Simulation summary

Within HSE06 + SOC, n-type conduction in Be2ZnS3 (Fdd2) is found to have a thermoelectric power (TEP) at 900 K with doping of 1e+18 per cubic centimetre of -606 uV/K, a thermoelectric power (TEP) at 900 K with doping of 1e+19 per cubic centimetre of -410 uV/K, a thermoelectric power (TEP) at 900 K with doping of 1e+20 per cubic centimetre of -228 uV/K and a thermoelectric power (TEP) at 900 K with doping of 1e+21 per cubic centimetre of -79 uV/K.

Within DFT-r2SCAN, Ru2Ta (Cmmm) is found to have an interband ε2 at 3 eV of 28 and an interband ε2 at 5 eV of 16.

Within r2SCAN+rVV10, I41/amd NbBO4(100) on Cmcm BaPdS2(110) is found to have a work of separation (WoS) of 0.518 J/m2, a shortest interfacial contact distance of 2.81 angstrom and a dipole-induced potential shift at the interface of 1.24 eV.

Within r2SCAN+D4, ytterbium arsenide (Fm-3m) is found to have a unit-cell parameter a of 5.755 angstrom. In experiments on YbAs (Fm-3m), a = 5.698 Å (NaCl type).

N on O's site in LiTaO3 (Pnma) (site 8d at 0.2 0.6 0.71, in the growth that favours it most) was studied in r2SCAN with HSE06 band edges, where its formation energy (charge +3, Fermi level at VBM) equals -2.34 eV, its formation energy (charge +2, Fermi level at VBM) equals -0.74 eV, its formation energy (charge 0, Fermi level at VBM) equals 2.47 eV and its formation energy (charge -1, Fermi level at VBM) equals 4.28 eV.

MgCdZnTe3 (P63mc) was studied in DFT-r2SCAN, where its harmonic mean of the directional hole effective masses equals 0.338 m₀.

Within r2SCAN+U, Fe2CdAsO4 (C2/c) is found to have an E above hull of 351 meV/atom and a ρ_calc of 6.27 g cm⁻³.

ZrTe5 (Cm) was studied in r2SCAN+rVV10, where its bulk modulus B0 equals 22 GPa.

Ga3Ir2Ca2 (C2/m) was studied in DFT-r2SCAN, where its C46 equals 5.2 GPa.

Within DFT-HSE06, the gold-phosphorus pair (AuSi–PSi) in diamond cubic silicon (Fd-3m) is found to have an association energy for Au_Si× + P_Si• → (Au_Si–P_Si)• (positive means attraction) of 0.54 eV, an association energy for Au_Si′ + P_Si• → (Au_Si–P_Si)× (positive means attraction) of 0.94 eV and an association energy for Au_Si′ + P_Si• + e⁻ → (Au_Si–P_Si)′ (positive means attraction) of 1.27 eV.

Within derived from the study of a defect (r2SCAN, against HSE06's band edges), and from the study of self-trapping (r2SCAN, with the carrier's self-interaction removed), La3SbO7 (Cmcm) is found to have a reaction energy for replacement of a hole by a proton of -1.29 eV.

Within r2SCAN with HSE06 band edges, an antimony self-interstitial (Sb_i) in kyawthuite (bismuth antimonate) (remark: further charges may be stable) is found to have a PL FWHM (300 K, hole capture, initial charge +2) of 0.51 eV.